Simulation summary

| Crystal | Symmetry | Method | Result |
|---|---|---|---|
| AlB2-type YB$_2$ | - | LAK | unit cell volume (3 atoms) 36.93 Å³; volume per atom 12.31 Å³ |
| KCl$_2$ | No. 225 | rev-vdW-DF2 | unit cell volume (12 atoms) 374.0 Å³ |
| Cd$_2$Ca$_3$P$_4$ | No. 12 | GGA-PBEsol | unit cell volume (18 atoms) 386.9 Å³ |
| CuCdGe2As4 | I-4 | r²SCAN | unit cell volume 371.8 Å³; number of formula units Z 2 |
| CuZrSi$_2$ | No. 129 | MS-B86bl | unit cell volume (Z = 2) 123.4 Å³ |
| Cd$_3$PtBa | No. 107 | BLYP | unit cell volume 276.1 Å³; number of formula units Z 2; volume per atom 27.61 Å³ |
| SnNi$_2$Ti | No. 225 | MACE-MPA-0 (machine-learned potential) | unit cell volume (Z = 4) 228.3 Å³ |
| MgCdZn2Se4 | Cm | MACE-MPA-0 (machine-learned potential) | unit cell volume 418.9 Å³; number of atoms in the cell 16 |
| SnBaO$_3$ | No. 148 | HSE | unit cell volume (hexagonal axes) 483.6 Å³; number of formula units Z 6 |
| NbTaP$_2$ | No. 44 | MACE-MPA-0+D3(BJ) (machine-learned potential) | unit cell volume 120.3 Å³; number of atoms in the cell 8 |
| NbZrI$_6$ | No. 12 | r²SCAN+D3(BJ) | unit cell volume 582.7 Å³; number of formula units Z 2 |
| Pt | - | vdW-DF | unit cell volume 65.78 Å³; number of atoms in the cell 4 |
| In$_4$Au$_4$K | No. 87 | r²SCAN | unit cell volume 470.9 Å³; number of formula units Z 2 |
| Bi4SeSTe4 | No. 6 | rev-vdW-DF2 | unit cell volume 327.2 Å³; number of formula units Z 1 |
| Al$_3$BaGe | No. 107 | r²SCAN | unit cell volume (10 atoms) 230.5 Å³ |
| Sn$_3$Ag$_2$ | No. 164 | GGA-PBE | unit cell volume 126.3 Å³; number of formula units Z 1; volume per atom 25.26 Å³ |
| In$_3$AlCu$_2$Ni$_2$ | No. 107 | GGA-PBE | unit cell volume (16 atoms) 249.6 Å³ |
| ZrMgO$_3$ | No. 167 | MACE-MPA-0 (machine-learned potential) | unit cell volume (hexagonal axes) 373.9 Å³; number of formula units Z 6 |
| RhCoFeSbAs$_4$ | No. 9 | r²SCAN+rVV10 | unit cell volume 543.7 Å³; number of formula units Z 4 |
| ScSe | No. 194 | GGA-PBEsol | unit cell volume 79.78 Å³; number of formula units Z 2; volume per atom 19.94 Å³ |
| Pt3Pb7 | Im-3m | EAM (force field) | unit cell volume (Z = 4) 1138 Å³ |
| Ni$_3$Ru$_3$W$_2$MoNb$_3$ | No. 2 | GGA-PBEsol | unit cell volume (12 atoms) 169.0 Å³; volume per atom 14.09 Å³ |
| Pt6AuCu5 | Immm | EAM (force field) | unit cell volume 320.7 Å³; number of atoms in the cell 24; volume per atom 13.36 Å³ |
| spinel Ga$_2$ZnO$_4$ | - | GGA-PBEsol | unit cell volume 580.0 Å³; number of formula units Z 8 |
| CdTi$_3$N | No. 221 | PET-OMat-S (machine-learned potential) | unit cell volume 73.45 Å³; number of formula units Z 1; volume per atom 14.69 Å³ |
| K5AuO2I2 | Pbam | PET-OMat-S+D3(BJ) (machine-learned potential) | unit cell volume 551.7 Å³; number of formula units Z 2; volume per atom 27.59 Å³ |
| MgPb$_2$TeO$_6$ | No. 225 | r²SCAN | unit cell volume (40 atoms) 509.2 Å³ |
| InMn$_2$AgTe$_4$ | No. 121 | HISS | unit cell volume (Z = 2) 530.5 Å³ |
| MgSnF6 | R-3 | GGA-PBEsol | unit cell volume (hexagonal axes) 274.6 Å³; number of atoms in the cell 24 |
| LaNiPuO6 | P-31c | r²SCAN+U | unit cell volume 255.6 Å³; number of formula units Z 2 |
| Mg2CdZn2S5 | Imm2 | r²SCAN | unit cell volume 437.7 Å³; number of atoms in the cell 20; volume per atom 21.88 Å³ |
| CuBaAs | No. 194 | r²SCAN | unit cell volume (6 atoms) 150.7 Å³ |